Calculated properties

RuW (Pmma) / GGA-PBEsol / volume of the conventional unit cell 58.14 Å³ / number of atoms in the cell 4
SrMgSi (Pnma) / r²SCAN / cell volume V (Z = 4) 304.0 Å³
RuPBr (P-6m2) / LDA (remark: doubtful) / unit-cell volume 108.1 Å³ / number of formula units Z 2
ZrHf₃O₈ (Pmm2) / LDA / unit cell volume 127.2 Å³ / number of atoms in the cell 12
Ru5CuAl6 (Cmmm) / r²SCAN / volume of the unit cell (Z = 2) 316.7 Å³
Sc3InAlN5 (Imm2) / SevenNet-l3i5 (machine-learned potential) / unit cell volume 226.1 Å³ / number of atoms in the cell 20
ThSc₂Rb₃Te₆ (C2/m) / r²SCAN+rVV10 / volume of the conventional unit cell (24 atoms) 843.6 Å³
KCrSe2 (I-42d) / r²SCAN / volume of the conventional unit cell 453.3 Å³ / number of atoms in the cell 16 / volume per atom 28.33 Å³
Fe₃Mn (C2/m) / MACE-MPA-0 (machine-learned potential) / cell volume 85.79 Å³ / number of atoms in the cell 8
ScSbSTe₂ (Cm) / PET-OMAD-S (machine-learned potential) / unit cell volume 553.6 Å³ / number of formula units Z 4
GeBi₂Se₂Te₂ (R-3m) / r²SCAN+rVV10 / unit cell volume (hexagonal axes) 592.7 Å³ / number of atoms in the cell 21 / volume per atom 28.22 Å³
TiZrCl₆ (P-31m) / rev-vdW-DF2 / cell volume V 199.3 Å³ / number of formula units Z 1 / volume per atom 24.92 Å³
beta-Sn-type indium monoantimonide / LDA / unit-cell volume 106.0 Å³ / number of atoms in the cell 4 / volume per atom 26.51 Å³
CrNa₂CsO₄ (I-42m) / r²SCAN+U / conventional cell volume 264.5 Å³ / number of atoms in the cell 16
SrGeN2 (I-42d) / r²SCAN / unit cell volume (Z = 4) 229.3 Å³
EuZrB₂O₆ (R-3) / r²SCAN / cell volume (hexagonal axes, 30 atoms) 365.7 Å³ / volume per atom 12.19 Å³
MgLi₂H₄ (Fd-3m) / r²SCAN / volume of the conventional unit cell (56 atoms) 535.4 Å³
1T-hafnium(IV) selenide (P-3m1) / rev-vdW-DF2 / unit-cell volume 74.65 Å³ / number of formula units Z 1
SnRuMg (Pmmm) / PET-OMat-S (machine-learned potential) / conventional cell volume 62.33 Å³ / number of formula units Z 1
TaNbRu4Pt2 (I4/mmm) / r²SCAN / cell volume V 236.1 Å³ / number of formula units Z 2 / volume per atom 14.76 Å³
SnMgBi₂O₈ (Imm2) / r²SCAN+rVV10 / unit-cell volume 300.2 Å³ / number of formula units Z 2 / volume per atom 12.51 Å³
Ti₃O (R-3c) / r²SCAN+SOC / volume of the conventional unit cell (hexagonal axes, 24 atoms) 326.1 Å³
VInZn₂As₄ (I-4) / PET-OMAD-S (machine-learned potential) / conventional cell volume (Z = 2) 372.8 Å³
PdIr₃ (Pm-3m) / GGA-PBEsol / unit cell volume (4 atoms) 56.69 Å³